DFT results

r2SCAN+rVV10 gives a free-standing 2D crystal of W4SnS10 (space group Cm, No. 8) (2 layers) (remark: doubtful: the gap is so narrow that the bands may be crossed or inverted) a calculated minimum direct band gap of 0.168 eV. r2SCAN predicts that NaTlMg2F6 (space group P4/mmm, No. 123) has a calculated SOC-corrected minimum direct gap of 4.70 eV. r2SCAN predicts that Ba6Ag5Sn (space group Immm, No. 71) has an orbital-resolved DOS at EF for Ba 5d (eV⁻¹ per Ba atom) of 0.98, an orbital-resolved DOS at EF for Ag 4d (eV⁻¹ per Ag atom) of 0.029, an orbital-resolved DOS at EF for Sn 5s (eV⁻¹ per Sn atom) of 0.026 and an orbital-resolved DOS at EF for Sn 5p (eV⁻¹ per Sn atom) of 0.48. HSE06 predicts that Co4PdSi5 (space group P4/m, No. 83) has a calculated E_gap of 0.00 eV.